Calculated properties

CaY2O4 (Cmcm) / r²SCAN / shear modulus: 52.5 GPa / Young's modulus: 139 GPa / Poisson ratio: 0.32 / density: 4.74 g/cm³ / hydrostatic bulk modulus: 129 GPa / universal anisotropy index: 3.2
amorphous Ta55Al18Nb16Hf11 oxide / r²SCAN+rVV10 (remark: a learned potential made the glass; this method failed its lab check; its conductivities tend to be low) / Allen-Feldman thermal conductivity (600 K): 0.828 W/(m K)
Sn2CuAg2Pd (#71) / r²SCAN (remark: doubtful: it includes the strain energy of another functional's geometry) / formation energy: -0.05 eV/atom
AlCu2Ba2 (#71) / r²SCAN / absorption of a small sphere in water (400 to 700 nm): 27 μm²/μm³ / absorption of a small sphere in water (700 to 1350 nm): 5.9 μm²/μm³
YOF(0001)/Pd(001) interface / r²SCAN+rVV10 / spacing: 2.29 Å
Rb2Li2SiO4 (P-1), Rb on Li's site, site 2i at 0.2 0.59 0.42 / r²SCAN with HSE06 band edges / unpaired electrons (charge +1): 1 / unpaired electrons (charge 0): 0.00
KFeSe2 (C2/c) / r²SCAN+rVV10 / nearest neighbours (Fe–Se): 2.35 Å / nearest neighbours (K–Se): 3.37 Å
Sc2S (P-3m1), +2.4% uniaxial strain along [1-100] / HSE06 / lowest optical phonon at the zone centre (negative if imaginary): 178.8 cm⁻¹
PbLiF3 (#161) / r²SCAN / energy above hull: 10 meV/atom / cohesive energy: 4.20 eV/atom / density: 7.34 g/cm³ / formation energy with spin-orbit coupling: -2.718 eV/atom
WScMnO6 (#102) / r²SCAN+U / electron effective mass: 42.00 m_e
YAgSn3 (Pbcm) / r²SCAN / field gradient Vzz (Y): -0.76 ×10²¹ V/m² / field gradient's asymmetry (Y): 0.49 / field gradient Vzz (Ag): -2.57 ×10²¹ V/m² / field gradient's asymmetry (Ag): 0.52
FeCuCa2O3S (#129), (1 0 0) surface plane, terminated by FeCuCa2O3S over FeCuCa2O3S, from the bulk band edges / r²SCAN / surface electron affinity: 2.74 eV
K2Si2O5 (#9) / r²SCAN / mean Bader charge (K): 0.87 e / mean Bader charge (Si): 3.32 e / mean Bader charge (O): -1.68 e
ZnCuNi4 (#65) / r²SCAN / states at the Fermi level per eV per atom of its element (Ni 3d): 1.65 / states at the Fermi level per eV per atom of its element (Cu 3d): 0.19 / states at the Fermi level per eV per atom of its element (Zn 3d): 0.018
Ca3RhAl3Si2 (P-62m) / r²SCAN / field gradient Vzz (Ca): -0.40 ×10²¹ V/m² / field gradient's asymmetry (Ca): 0.87 / quadrupole coupling size (Ca): 0.395 MHz / highest NQR line (Ca): 0.078 MHz / field gradient Vzz (Rh): -4.87 ×10²¹ V/m² / field gradient's asymmetry (Rh): 0.00
CdC10N2H8I2 (#65), (0 1 0) surface plane, terminated by H2I over 2 H / r²SCAN+rVV10 / surface energy: 0.12 J/m2
AlIrHfMg (#216) / HSE06 / calculated least direct gap: 1.94 eV / calculated band gap with spin-orbit coupling: 1.52 eV / calculated least direct gap with spin-orbit coupling: 1.87 eV
KHgF2 (Pm) / r²SCAN / hole mass (along b): 0.91 m_e
ZrWRh6 (P4/mmm) / r²SCAN / mean Bader basin volume (Zr): 11.6 Å³ / mean Bader basin volume (W): 13.2 Å³ / mean Bader basin volume (Rh): 15.3 Å³
Cu3La3Sb4 (#166) / r²SCAN+rVV10 / magnetic moment: 0.00 μB/atom
Zn5Ag5Mg2 (#12) / r²SCAN / field gradient Vzz (Mg): 0.25 ×10²¹ V/m² / field gradient's asymmetry (Mg): 0.23 / quadrupole coupling size (Mg): 1.18 MHz / highest NQR line (Mg): 0.350 MHz
Y8P3Te4S (#166) / r²SCAN+rVV10 / formation energy: -1.86 eV/atom
Rh5Fe4Mg (#123), (1 1 0) surface plane, 4.2 Å thick / LDA (remark: doubtful: it includes the strain energy of another functional's geometry) / surface energy: 2.44 J/m2
HfIrNi2Ge2 (P4mm) / PBEsol+DMFT / largest lasting moment of a d shell in the paramagnet: 0.085 μB / largest instantaneous moment of a d shell: 0.986 μB / mass enhancement of the quasiparticles: 1.150